DFT-r2SCAN run on rhombohedral ZrGe2N4 (No. 148) finished: average volume per atom = 13.5 Å^3/atom
DFT-HSE06 run on triclinic Ge4Se3S(-112) slab (No. 2), terminated by 2 Se, with Se beneath, from the bulk band edges finished: surface ionization energy = 5.44 eV
DFT-r2SCAN run on tetragonal Pt2FeMo (No. 139) finished: total DOS at the Fermi energy calculated with SOC = 0.58 per eV per atom
DFT-r2SCAN run on hexagonal Zn3Pt2IrY3 (No. 189) finished: unscreened free-electron (Drude) plasma energy = 3.49 eV, smallest principal Drude plasma energy ħω_p = 3.06 eV, energy of the lowest-lying plasmon = 13.81 eV, plasmonic quality factor −ε_1/ε_2 at 633 nm = 0.61, absorptance averaged over the solar spectrum in the opaque limit = 39 %, T_lum (film thickness 10 nm) = 36 %
DFT-HSE06 run on tetragonal Zn2HgTe2I2 (No. 115) finished: computed bandgap = 1.88 eV
r2SCAN+U run on CaFeP4O12 (C2/c) finished: bulk modulus = 53 GPa
DFT-r2SCAN run on orthorhombic Zn4LaSr (No. 44) finished: maximum ρλ over the transport axes = 19.2 ×10⁻¹⁶ Ω m²
r2SCAN shifted to the HSE06 gap run on monoclinic RuS3O9 (No. 9) finished: direct optical absorption onset E_onset at 1 μm⁻¹ = 2.88 eV, computed absorption threshold measured from the band-gap energy = 0.10 eV, direct optical absorption onset E_onset at 10 μm⁻¹ = 3.13 eV, direct absorption coefficient at 589 nm = 0.00 per μm, theoretical maximum power conversion efficiency of a 0.5 μm thick solar cell from direct absorption = 5.7 %
r2SCAN with HSE06 band edges run on TiN/Cd2SeTe(001) stack (remark: this method failed a lab check: a barrier's change between two contacts on one III–V crystal; this method failed a lab check: a barrier's change between two nitrides or other such compounds on Si or Ge) finished: electron barrier height = 0.14 eV, hole barrier height = 0.96 eV
HISS run on tetragonal GaZn2Pt (No. 123) finished: average volume per atom = 14.9 Å^3/atom
r2SCAN+rVV10 run on monoclinic Sn(OH)Cl3·3H2O (No. 14) finished: nearest-neighbour bond length d(O–H) = 0.97 angstrom, nearest-neighbour bond length d(Sn–O) = 2.07 angstrom, nearest-neighbour bond length d(H–Cl) = 2.24 angstrom, nearest-neighbour bond length d(Sn–Cl) = 2.36 angstrom
DFT-r2SCAN run on orthorhombic IrGdGe (No. 62) finished: largest local spin moment inside an integration sphere = 7.07 μ_B, energy by which the best altermagnetic configuration is favored over the best non-altermagnetic one = -5.5 meV per magnetic atom